DFT results

rutile PtO<sub>2</sub> by r²SCAN → unit-cell volume 65.34 Å³, number of atoms in the cell 6, volume per atom 10.89 Å³
In<sub>3</sub>TiZr<sub>4</sub> (#139) by r²SCAN → unit-cell volume 344.2 Å³, number of atoms in the cell 16
GaPtCe (#62) by r²SCAN+rVV10 → unit-cell volume (12 atoms) 245.0 Å³, volume per atom 20.42 Å³
WNa<sub>2</sub>O<sub>4</sub> (#15) by GGA-PBE → unit-cell volume (Z = 4) 385.8 Å³